Simulation summary

- Co₃NiSi₈ in Pm3̄m: PET-OMAD-S (machine-learned potential) conventional cell volume (Z = 1) 150.7 Å³